Simulation summary

OsSbSe (space group P2₁/c) was studied in r²SCAN, where its total magnetic moment equals 0.00 μB/formula unit. BCu₂GaSe₄ (space group I4̄) was studied in r2SCAN+rVV10, where its total magnetic moment equals 0.00 μB per formula unit. Within PBE, KFeH3 (space group P63/mmc) is found to have a net magnetic moment of 1.82 μB/formula unit. Within r2SCAN+rVV10, MnSe₄Ti (space group P2/m) (remark: the magnetic order is undecided) is found to have a net magnetic moment of 3.05 μB per formula unit.